DFT results

At the PBEsol+DMFT level, TiVO4 in I41md shows a largest long-lived d-shell local moment in the paramagnetic state of 0.785 Bohr magnetons, a largest instantaneous d-electron local moment of 1.573 Bohr magnetons and a quasiparticle mass renormalization of 2.335.
At the RPA@r2SCAN level, Al2 Mg1 O6 Sn1 in No. 164 shows a ΔHf of -2.7 eV/atom.
At the r²SCAN level, Ca1 Cu1 P1 in No. 109 shows a reflectance (λ = 450 nm) of 40 %, a reflectance (λ = 550 nm) of 46 %, a reflectance (λ = 633 nm) of 46 % and a reflectance (λ = 650 nm) of 46 %.
At the r2SCAN+rVV10 level, Cs1 Sm1 Te3 Zn1 in No. 63 shows an absolute value of eQV_zz/h at the zinc nucleus of 8.48 MHz and a highest zero-field quadrupole resonance frequency of the Zn nuclei of 2.44 MHz.
According to r2SCAN+rVV10, ML MoSSe (S side down) supported on Sn(101) has a rigid work of separation of 0.404 J m⁻², a vertical separation dz at the interface of 2.936 Å, a work function Φ of the contact of 4.397 eV and a vacuum-level shift ΔE_vac upon sheet adsorption of -0.291 eV.
According to r²SCAN, Ge3 Ti4 V1 in No. 182 has a total magnetic moment per atom of 0.0 Bohr magnetons per atom.
According to GGA-PBEsol, HfTi2SiC4 in P3m1 (+1.6% biaxial strain in the (0001) plane, other dimensions held) has a lowest ω_opt(Γ) (< 0 if imaginary) of 79.17 cm-1.
According to AM05, ordered WGe0.75Si1.25 in No. 8 has a computed bandgap of 0.0 eV.
According to r²SCAN, ordered PtGe0.5Si0.5 in No. 26 has a 400–700 nm absorption cross section per volume of a sphere in water in the small-particle limit of 11 μm²/μm³ and a 700–1350 nm absorption cross section per volume of a sphere in water in the small-particle limit of 7.1 μm²/μm³.
At the revTPSS level, Mo1 Si1 in No. 198 shows a volume of 14 Å³/atom.
At the r2SCAN+D3(BJ) level, C10H12N2S4 in No. 2 (remark: doubtful) shows a direction-averaged hole mass mh (harmonic mean) of 1.649 m_e.
At the r2SCAN+rVV10 level, Au4 Sb3 Sn1 Sr2 in No. 115 shows a L* (CIELAB colour) of 76, an a* value of -3, a color parameter b* of 3 and a colour coordinate C* (CIELAB) of 4.